crystal; space group; method; remark; result
CdMn3Te4; P-3m1; PBEsol; not the ground state; unit cell volume (8 atoms) 182.0 Å³
W2MnCr3; Amm2; MACE-MPA-0 (machine-learned potential); -; "unit cell volume 159.5 Å³; number of formula units Z 2; volume per atom 13.29 Å³"
Ba2Rh2Si3Ge3; C2; MACE-MPA-0 (machine-learned potential); -; "unit cell volume 418.0 Å³; number of formula units Z 2; volume per atom 20.90 Å³"
Ca3Pt2Zn; Pnma; r2SCAN; -; "unit cell volume 572.2 Å³; number of atoms in the cell 24; volume per atom 23.84 Å³"
AgInP4S6; P3; r2SCAN; -; "unit cell volume 630.0 Å³; number of formula units Z 2"
SrAlF5; I4/m; r2SCAN; -; unit cell volume (112 atoms) 1426 Å³
orthorhombic BiF3; -; PBEsol; -; "unit cell volume 212.8 Å³; number of formula units Z 4; volume per atom 13.30 Å³"
In6N3PAs2; P3m1; PET-OMAD-S (machine-learned potential); -; "unit cell volume 501.5 Å³; number of formula units Z 2"
Cs4RbCuO2Te; P4/mmm; r2SCAN; -; unit cell volume (9 atoms) 330.9 Å³
YGa3O6; P2/c; r2SCAN; -; unit cell volume (Z = 4) 448.0 Å³
ZnGa2SnO6; P-3m1; PET-MAD-S 1.6+D3(BJ) (machine-learned potential); -; unit cell volume (10 atoms) 117.0 Å³
BaGe2Te3; P-3m1; PET-OMAD-S (machine-learned potential); -; "unit cell volume 185.2 Å³; number of formula units Z 1"
Sr2ZrHfO6; P4/mcc; MACE-MPA-0 (machine-learned potential); -; "unit cell volume 283.6 Å³; number of atoms in the cell 20"
Hf2VMo3; R-3m; PBE; -; unit cell volume (hexagonal axes, 18 atoms) 317.3 Å³
Ac2AsH2I; P-3m1; r2SCAN; -; "unit cell volume (Z = 1) 148.7 Å³; volume per atom 24.79 Å³"
MgAu8; I4/mmm; r2SCAN; -; "unit cell volume 314.0 Å³; number of formula units Z 2"